DFT results

We ran r2SCAN meta-GGA on Y3SnCN [P-3m1] and found that its μ0M is 0.024 T and its spin polarization ratio at the Fermi level is -47 %.

We ran r2SCAN meta-GGA on Mg5Pd2Sc4 [P2/m, no. 10] and found that its C46 is -2.4 GPa.

When InNaO6Te2 [Pbca, no. 61] (at the r2SCAN geometry) is calculated with LAK, the calculated bandgap energy is 3.68 eV.

We ran r2SCAN meta-GGA on CrGa4Ge [C2/m] and found that its ρ_calc is 6.08 g cm⁻³, its energy relative to competing phases is 59 meV per atom, its cohesive energy of the solid is 3.15 eV per atom and its D(EF) is 0.17 per eV per atom.

We ran r²SCAN+rVV10 on C12H15ClN2O5 [P-1] and found that its electric field gradient Vzz at Cl is 35.5 ×10²¹ V/m², its ηQ(Cl) is 0.11, its Cl quadrupolar coupling magnitude is 70.1 MHz and its position of the highest-frequency peak in the chlorine NQR spectrum is 35.1 MHz.

When HgGeSe [P3m1] is calculated with r²SCAN with spin–orbit coupling (remark: The undoped crystal's own electrons and holes change the coefficient by 10 μV/K or more up to 10¹⁹ per cm³ at 300 K, up to 10²⁰ at 600 K and up to 10²⁰ at 900 K, and the second set's often at heavier doping and lower temperature too. Those values, of which some even have their sign reversed, hang on the gap, and on giving electrons and holes the same relaxation time. r2SCAN usually makes a gap too narrow. HSE06 gives these bands a gap of 0.20 eV), the Seebeck coefficient Sa of the undoped material at 300 K is -303 uV/K, the Seebeck coefficient Sa of the undoped material at 600 K is -234 uV/K, the Seebeck coefficient Sa of the undoped material at 900 K is -209 uV/K, the Seebeck coefficient Sc of the undoped material at 300 K is 179 uV/K, the Seebeck coefficient Sc of the undoped material at 600 K is 128 uV/K and the Seebeck coefficient Sc of the undoped material at 900 K is 101 uV/K.

We ran r2SCAN meta-GGA on ordered RuSn0.5Ge0.5 [P4/mmm, no. 123] and found that its reflectivity at 450 nm is 50 %, its reflectivity at 550 nm is 55 %, its reflectivity at 633 nm is 49 % and its reflectivity at 650 nm is 48 %.

When C at the O position in bismuthyl iodate [Pca21, no. 29] (crystallographic site 4a located at 0.15, 0.7, 0.23) is calculated with HSE06 hybrid DFT (remark: further charges may be stable), the trap level Et − Ev (+4/+2) is 1.22 eV, the trap depth Ec − Et (+4/+2) is 2.32 eV, the trap level Et − Ev (+2/-1) is 2.21 eV, the trap depth Ec − Et (+2/-1) is 1.33 eV, the trap level Et − Ev (-1/-2) is 2.25 eV and the trap depth Ec − Et (-1/-2) is 1.29 eV.